formula & space group & functional & result \\
\hline
Y2Co4InGe3 & P-4m2 & DFT-r2SCAN & states at the Fermi level per eV per atom of its element (Y 4d) 0.51; states at the Fermi level per eV per atom of its element (Co 3d) 0.73; states at the Fermi level per eV per atom of its element (In 5s) 0.031; states at the Fermi level per eV per atom of its element (In 5p) 0.25; states at the Fermi level per eV per atom of its element (Ge 4s) 0.024; states at the Fermi level per eV per atom of its element (Ge 4p) 0.28 \\
NiPtSi2 & P4mm & DFT-r2SCAN & states at the Fermi level per eV per atom of its element (Ni 3d) 0.27; states at the Fermi level per eV per atom of its element (Pt 5d) 0.17; states at the Fermi level per eV per atom of its element (Si 3p) 0.17 \\
LaAg3Ga2 & C2/m & DFT-r2SCAN & states at the Fermi level per eV per atom of its element (La 5d) 1.04; states at the Fermi level per eV per atom of its element (La 4f) 0.10; states at the Fermi level per eV per atom of its element (Ag 4d) 0.083; states at the Fermi level per eV per atom of its element (Ga 4s) 0.043; states at the Fermi level per eV per atom of its element (Ga 4p) 0.69 \\
La2AsS & R-3m & r²SCAN+rVV10 & states at the Fermi level per eV per atom of its element (La 5d) 0.53; states at the Fermi level per eV per atom of its element (La 4f) 0.099; states at the Fermi level per eV per atom of its element (As 4s) 0.001; states at the Fermi level per eV per atom of its element (As 4p) 0.075; states at the Fermi level per eV per atom of its element (S 3p) 0.049 \\
Mg5Rh4Bi & P4/mmm & DFT-r2SCAN & states at the Fermi level per eV per atom of its element (Rh 4d) 0.55; states at the Fermi level per eV per atom of its element (Bi 6s) 0.028; states at the Fermi level per eV per atom of its element (Bi 6p) 0.35 \\
SrPd4Zn8 & I4/mmm & DFT-r2SCAN & states at the Fermi level per eV per atom of its element (Sr 4d) 0.73; states at the Fermi level per eV per atom of its element (Pd 4d) 0.18; states at the Fermi level per eV per atom of its element (Zn 3d) 0.008 \\
MgW4O12 & P-42m & r²SCAN+U & states at the Fermi level per eV per atom of its element (W 5d) 0.42; states at the Fermi level per eV per atom of its element (O 2p) 0.038 \\
Ta2Ru5Rh & Pbam & DFT-r2SCAN & states at the Fermi level per eV per atom of its element (Ta 5d) 0.51; states at the Fermi level per eV per atom of its element (Ru 4d) 1.08; states at the Fermi level per eV per atom of its element (Rh 4d) 0.62 \\
Zr2Pd4Al3 & C2/m & DFT-r2SCAN & states at the Fermi level per eV per atom of its element (Zr 4d) 0.90; states at the Fermi level per eV per atom of its element (Pd 4d) 0.26; states at the Fermi level per eV per atom of its element (Al 3p) 0.33 \\
TaOsTe4 & Pmn2_1 & r²SCAN+rVV10 & states at the Fermi level per eV per atom of its element (Os 5d) 0.61; states at the Fermi level per eV per atom of its element (Ta 5d) 0.33; states at the Fermi level per eV per atom of its element (Te 5s) 0.008; states at the Fermi level per eV per atom of its element (Te 5p) 0.27 \\
BaMg2AgGe & I4mm & DFT-r2SCAN & states at the Fermi level per eV per atom of its element (Ba 5d) 0.66; states at the Fermi level per eV per atom of its element (Ag 4d) 0.030; states at the Fermi level per eV per atom of its element (Ge 4s) 0.026; states at the Fermi level per eV per atom of its element (Ge 4p) 0.47 \\
La3Ni2Ir7 & R-3m & DFT-r2SCAN & states at the Fermi level per eV per atom of its element (La 5d) 0.27; states at the Fermi level per eV per atom of its element (La 4f) 0.060; states at the Fermi level per eV per atom of its element (Ni 3d) 1.01; states at the Fermi level per eV per atom of its element (Ir 5d) 1.02 \\